Sn4SSe3 in Pm, monoclinic by rev-vdW-DF2 -> volume of the conventional unit cell 213.5 Å³, number of formula units Z 1
2Ha-TaSe2 by rVV10 -> volume of the conventional unit cell 138.4 Å³, number of formula units Z 2, volume per atom 23.06 Å³
TaCdSe2 in P-6m2 by PBE -> volume of the conventional unit cell (4 atoms) 96.24 Å³
B1 LiCl by PBE+D4 -> volume of the conventional unit cell (Z = 4) 132.9 Å³
Ra3Na4Sb4 in Immm, orthorhombic by r2SCAN+rVV10 -> volume of the conventional unit cell 752.0 Å³, number of atoms in the cell 22
CaMgSi2N4 in I-4 by PBEsol -> volume of the conventional unit cell (16 atoms) 179.7 Å³
SnCoLa5 in P4/mmm, tetragonal by SevenNet-l3i5 (machine-learned potential) -> volume of the conventional unit cell (7 atoms) 210.6 Å³, volume per atom 30.09 Å³
SnTiCaSrO6 in Pmm2, orthorhombic by rigid-ion Morse (force field) (remark: doubtful) -> volume of the conventional unit cell 124.5 Å³, number of atoms in the cell 10, volume per atom 12.45 Å³
otavite (CdCO3) in R-3c, rhombohedral by PBE -> volume of the conventional unit cell (hexagonal axes) 362.0 Å³, number of formula units Z 6
AlNi6Nb in P-6m2, hexagonal by LDA -> volume of the conventional unit cell (Z = 1) 89.24 Å³
AlNi2O4 in Fd-3m, cubic by r2SCAN -> volume of the conventional unit cell (Z = 8) 529.8 Å³, volume per atom 9.460 Å³
AlRhCo in P3m1, trigonal by HSE06 (remark: doubtful) -> volume of the conventional unit cell (Z = 2) 81.43 Å³
BeMgSn2P4 in I-42m by PBE0 -> volume of the conventional unit cell (Z = 2) 352.0 Å³
ScYLa2O6 in P2_1/c, monoclinic by SevenNet-0 (machine-learned potential) -> volume of the conventional unit cell 291.7 Å³, number of atoms in the cell 20
SnCu2Te3 in Imm2, orthorhombic by PET-OMat-S (machine-learned potential) -> volume of the conventional unit cell 352.8 Å³, number of formula units Z 2
GaAgSSe in I2_12_12_1, orthorhombic by SevenNet-0 (machine-learned potential) -> volume of the conventional unit cell 382.4 Å³, number of atoms in the cell 16, volume per atom 23.90 Å³
NiBaF4 in Cmc2_1, orthorhombic by PBE0 -> volume of the conventional unit cell (24 atoms) 356.2 Å³, volume per atom 14.84 Å³
Pb2La2SrAs4 in P-3m1, trigonal by r2SCAN+rVV10 -> volume of the conventional unit cell (Z = 1) 269.5 Å³, volume per atom 29.94 Å³
ZrZnBi2O6 in P2_1/c, monoclinic by r2SCAN+rVV10 -> volume of the conventional unit cell 549.2 Å³, number of formula units Z 4
Au2Gd2Ce in Pbam, orthorhombic by r2SCAN -> volume of the conventional unit cell (10 atoms) 265.6 Å³
GdI2 in P2/c, monoclinic by r2SCAN+rVV10 -> volume of the conventional unit cell 220.0 Å³, number of formula units Z 2, volume per atom 36.67 Å³
Be2Zn2SeTe3 in Cm by PBEsol -> volume of the conventional unit cell 374.5 Å³, number of formula units Z 2, volume per atom 23.41 Å³
C14 Fe2Zr by r2SCAN -> volume of the conventional unit cell 180.0 Å³, number of formula units Z 4
NbZrC2 in R-3m, rhombohedral by PBE -> volume of the conventional unit cell (hexagonal axes) 144.3 Å³, number of formula units Z 3